compound	symmetry	theory	remark	result
Ba4SeS2Te	Pmmm	PET-MAD-S 1.6 (machine-learned potential)	-	unit cell volume 292.8 Å³; number of formula units Z 1; volume per atom 36.60 Å³
AlAg$_2$Ni$_3$	C2/m	GGA-PBEsol	-	cell volume (Z = 2) 154.7 Å³; volume per atom 12.89 Å³
AlNO$_4$	P2$_1$	HISS+SOC	-	volume of the unit cell 133.1 Å³; number of atoms in the cell 12
Ru$_3$Sc$_4$SrSb	P4/nmm	r²SCAN	-	volume of the conventional unit cell 378.7 Å³; number of atoms in the cell 18
VCr$_3$Li$_2$O$_8$	R$\bar{3}$m	r2SCAN+U	-	conventional cell volume (hexagonal axes) 419.2 Å³; number of formula units Z 3
Pb$_3$SrS$_4$	Pm$\bar{3}$m	r²SCAN	-	conventional cell volume (Z = 1) 214.9 Å³; volume per atom 26.86 Å³
AuTm$_2$	Pnma	r²SCAN	-	conventional cell volume 296.6 Å³; number of atoms in the cell 12
Ga$_2$AuAgSe$_4$	I$\bar{4}$	GGA-PBEsol	-	unit-cell volume (16 atoms) 387.3 Å³
NaBaScSi2O7	P21/m	r²SCAN	-	unit cell volume 320.6 Å³; number of formula units Z 2
BaLiClF$_2$	Cmcm	r²SCAN	-	unit-cell volume (Z = 4) 359.4 Å³; volume per atom 17.97 Å³
F$_{12}$K$_{6}$Zn	R$\bar{3}$, rhombohedral	r²SCAN	-	unit-cell volume (hexagonal axes) 1041 Å³; number of atoms in the cell 57; volume per atom 18.27 Å³
ReMo$_2$WSe$_8$	Pmm2	GFN1-xTB (tight binding)	doubtful: it relaxed to a cell whose proportions differ from the given one's by over 8%	volume of the unit cell 232.0 Å³; number of atoms in the cell 12
Nb$_2$TiN$_3$	C2/c	PET-MAD-S 1.6 (machine-learned potential)	-	unit-cell volume (Z = 4) 248.4 Å³; volume per atom 10.35 Å³
MgZnO2	R3m	DFT-LDA	-	unit cell volume (hexagonal axes) 275.5 Å³; number of formula units Z 6; volume per atom 11.48 Å³
SrSiN2	P21/c	r²SCAN	-	cell volume 220.3 Å³; number of atoms in the cell 16
ZrPt2In	Pmmm	HISS	-	cell volume V (Z = 1) 73.53 Å³